DFT results

Compound  Space group  Theory  Result
tetragonal LiI$_{3}$O$_{8}$  P$\bar{4}$, no. 81  DFT-PBE  volume of the unit cell (24 atoms) 375.7 Å³
hexagonal Mg$_{2}$ZnBN$_{3}$  P6$_{3}$/mmc, no. 194  GAM  volume of the unit cell 177.3 Å³; number of atoms in the cell 14
orthorhombic KNa$_{2}$P  Pmmn, no. 59  rMS-RPBEl  volume of the unit cell (8 atoms) 240.6 Å³; volume per atom 30.08 Å³
orthorhombic SnTaS$_{3}$  Pnma, no. 62  r2SCAN+rVV10  volume of the unit cell (Z = 4) 431.8 Å³; volume per atom 21.59 Å³
BaCa3O4  Cmmm  DFT-PBEsol  volume of the unit cell 245.7 Å³; number of formula units Z 2; volume per atom 15.35 Å³
orthorhombic SrMgSn$_{2}$Se$_{4}$  Cmmm, no. 65  PET-OMAD-S (machine-learned potential)  volume of the unit cell 409.2 Å³; number of atoms in the cell 16
tetragonal YCuMnGe$_{2}$  I$\bar{4}$m2, no. 119  N12  volume of the unit cell 162.9 Å³; number of formula units Z 2; volume per atom 16.29 Å³
trigonal CsAu$_{3}$S$_{2}$  P$\bar{3}$m1, no. 164  DFT (r2SCAN)  volume of the unit cell (Z = 1) 180.1 Å³
hexagonal SrSi$_{4}$O$_{9}$  P$\bar{6}$c2, no. 188  DFT (r2SCAN)  volume of the unit cell (28 atoms) 333.9 Å³
tetragonal HfNbN$_{2}$  P4/mmm, no. 123  DFT-PBE  volume of the unit cell (Z = 1) 44.65 Å³; volume per atom 11.16 Å³
trigonal HfCrCN  P3m1, no. 156  DFT-PBE  volume of the unit cell 41.16 Å³; number of atoms in the cell 4
LaY5Al2O12  Cm  DFT-PBEsol  volume of the unit cell 528.6 Å³; number of atoms in the cell 40
MgCdZn3Te5  Imm2  PET-MAD-S 1.6 (machine-learned potential)  volume of the unit cell (20 atoms) 615.2 Å³
rhombohedral In$_{7}$Se$_{10}$  R32, no. 155  r2SCAN+rVV10  volume of the unit cell (hexagonal axes) 3007 Å³; number of atoms in the cell 102
orthorhombic lanthanum heptatantalate (LaTa$_{7}$O$_{19}$)  Amm2, no. 38  DFT (r2SCAN)  volume of the unit cell (54 atoms) 684.7 Å³
tetragonal Ni$_{4}$SnBi  I4/mmm, no. 139  DFT (r2SCAN)  volume of the unit cell 384.7 Å³; number of atoms in the cell 24
TaNb2Cr3N6  P31m  DFT-PBEsol  volume of the unit cell (Z = 1) 136.7 Å³
monoclinic BaSrCo$_{2}$Rh$_{4}$In$_{8}$  P2/m, no. 10  PET-OMat-S (machine-learned potential)  volume of the unit cell 353.9 Å³; number of formula units Z 1
L11 PtCu  R$\bar{3}$m, no. 166  TPSS  volume of the unit cell (hexagonal axes, Z = 3) 81.86 Å³; volume per atom 13.64 Å³
triclinic Al$_{3}$Ga$_{5}$P$_{4}$As$_{4}$  P$\bar{1}$, no. 2  DFT-PBEsol  volume of the unit cell 280.4 Å³; number of formula units Z 1
monoclinic gold(I) fluoride (AuF)  P2$_{1}$/m, no. 11  r2SCAN+rVV10  volume of the unit cell 58.48 Å³; number of atoms in the cell 4
tetragonal Pt$_{5}$Ag  P4/mmm, no. 123  hybrid DFT (HSE06)  volume of the unit cell 92.91 Å³; number of formula units Z 1
hexagonal KMo$_{3}$Te$_{3}$  P6$_{3}$/m, no. 176  r2SCAN+rVV10  volume of the unit cell 369.0 Å³; number of atoms in the cell 14; volume per atom 26.36 Å³
trigonal CSi$_{3}$  P3m1, no. 156  DFT (LDA)  volume of the unit cell (4 atoms) 57.27 Å³